Formula, Symmetry, Functional, Unit-cell volume [Å³], Number of formula units Z
Mn4Pt9Au3, "Pm-3m, No. 221", DFT (r2SCAN), 493.1, 2